At the r²SCAN+U+rVV10 level, chalcophanite (ZnMn3O7·3H2O) shows a rms displacement along one axis at 0 K (Zn) of 0.044 Å, a rms displacement along one axis at 0 K (Mn) of 0.035 Å, a rms displacement along one axis at 0 K (O) of 0.057 Å and a rms displacement along one axis at 0 K (H) of 0.157 Å.
At the r²SCAN+U level, Sr4Fe4O11 [Cmmm, No. 65] shows a rms displacement along one axis at 0 K (Sr) of 0.040 Å, a rms displacement along one axis at 0 K (Fe) of 0.036 Å and a rms displacement along one axis at 0 K (O) of 0.059 Å.
At the r2SCAN level, luzonite Ga3AlAs4 [P-43m, No. 215] shows a rms displacement along one axis at 0 K (Ga) of 0.043 Å, a rms displacement along one axis at 0 K (Al) of 0.051 Å and a rms displacement along one axis at 0 K (As) of 0.040 Å.
According to r2SCAN, Li2Nb2SeS3 [P3m1] has a rms displacement along one axis at 0 K (Li) of 0.095 Å, a rms displacement along one axis at 0 K (Nb) of 0.033 Å, a rms displacement along one axis at 0 K (Se) of 0.037 Å and a rms displacement along one axis at 0 K (S) of 0.045 Å.
At the r2SCAN level, Zr3Cu [P4/mmm] shows a rms displacement along one axis at 0 K (Zr) of 0.039 Å and a rms displacement along one axis at 0 K (Cu) of 0.053 Å.
According to r²SCAN+rVV10, Ag2In2TeS3 [C2, No. 5] has a rms displacement along one axis at 0 K (Ag) of 0.057 Å, a rms displacement along one axis at 0 K (In) of 0.044 Å, a rms displacement along one axis at 0 K (Te) of 0.043 Å and a rms displacement along one axis at 0 K (S) of 0.055 Å.
According to r2SCAN, BaSbF7 [P-1, No. 2] has a rms displacement along one axis at 0 K (Ba) of 0.041 Å, a rms displacement along one axis at 0 K (Sb) of 0.037 Å and a rms displacement along one axis at 0 K (F) of 0.070 Å.
According to r²SCAN+rVV10, SrCa4Te5 [I4/mmm, No. 139] has a rms displacement along one axis at 0 K (Sr) of 0.043 Å, a rms displacement along one axis at 0 K (Ca) of 0.055 Å and a rms displacement along one axis at 0 K (Te) of 0.041 Å.
According to r2SCAN, Al2WO6 [P-31m, No. 162] has a rms displacement along one axis at 0 K (Al) of 0.042 Å, a rms displacement along one axis at 0 K (W) of 0.023 Å and a rms displacement along one axis at 0 K (O) of 0.048 Å.
At the r2SCAN level, LiInSiO4 [Pnma] shows a rms displacement along one axis at 0 K (Li) of 0.094 Å, a rms displacement along one axis at 0 K (In) of 0.033 Å, a rms displacement along one axis at 0 K (Si) of 0.041 Å and a rms displacement along one axis at 0 K (O) of 0.055 Å.
According to r2SCAN, Li5NCl2 [R-3m, No. 166] has a rms displacement along one axis at 0 K (Li) of 0.093 Å, a rms displacement along one axis at 0 K (N) of 0.061 Å and a rms displacement along one axis at 0 K (Cl) of 0.060 Å.
According to r²SCAN+U, Ni2InSbO6 [R3, No. 146] has a rms displacement along one axis at 0 K (Ni) of 0.038 Å, a rms displacement along one axis at 0 K (In) of 0.032 Å, a rms displacement along one axis at 0 K (Sb) of 0.028 Å and a rms displacement along one axis at 0 K (O) of 0.052 Å.
At the r2SCAN level, LiScSe2 [R-3m, No. 166] shows a rms displacement along one axis at 0 K (Li) of 0.113 Å, a rms displacement along one axis at 0 K (Sc) of 0.048 Å and a rms displacement along one axis at 0 K (Se) of 0.042 Å.
At the r2SCAN level, KIn3Cr2O8(OH)6 [R-3m, No. 166] shows a rms displacement along one axis at 0 K (K) of 0.068 Å, a rms displacement along one axis at 0 K (In) of 0.037 Å, a rms displacement along one axis at 0 K (Cr) of 0.043 Å, a rms displacement along one axis at 0 K (O) of 0.066 Å and a rms displacement along one axis at 0 K (H) of 0.140 Å.
At the r²SCAN+U level, 3R-silver chromite shows a rms displacement along one axis at 0 K (Ag) of 0.039 Å, a rms displacement along one axis at 0 K (Cr) of 0.035 Å and a rms displacement along one axis at 0 K (O) of 0.050 Å.
According to r2SCAN, rock-salt vanadium nitride [Fm-3m, No. 225] has a rms displacement along one axis at 0 K (V) of 0.041 Å and a rms displacement along one axis at 0 K (N) of 0.050 Å.